DFT results

amorphous 32Ga2O3-24.2In2O3-23.4GeO2-20.3SnO2 (mol%) by r2SCAN+rVV10 (remark: a learned potential made the glass) => density 5.92 g/cc
BaSeF6 (space group C2, no. 5) by HSE12s => theoretical minimum direct energy gap 5.980 eV, median of the optical transition energies 10.66 eV
Mg4SSe2Te (space group P-4m2, no. 115), +1.6% strain applied along the [110] axis by HSE06 hybrid DFT => theoretical minimum direct energy gap 3.028 eV
K2SrAcO4 (space group P2/m, no. 10) by r2SCAN meta-GGA => magnetization 0.076 T, spin polarisation at the Fermi level -96 %
Ag2GaCrO4 (space group P-3m1, no. 164) by r2SCAN+U => DOS effective mass md* of the conduction band 0.55 m_0, Nc at 300 K 1e+19 cm^-3, energy offset of the next same-spin conduction band 0.75 eV, hole eff. mass 2.2 m_0, density-of-states mass md* for holes 5.1 m_0, effective density of states for holes at T = 300 K 2.9e+20 cm^-3
BaSrCa2Cu (space group P4/mmm, no. 123) by r2SCAN meta-GGA => C11 36.6 GPa, C12 9.2 GPa, C13 9.3 GPa, C33 36.9 GPa, C44 10.3 GPa, C66 11.8 GPa
ZrTiMo2C4 (space group C2/m, no. 12) by DFT (PBEsol) => bulk modulus B0 298 GPa
La4N2Se2S (space group C2/m, no. 12) by HSE06 + spin-orbit coupling => intrinsic S at 900 K -74 μV/K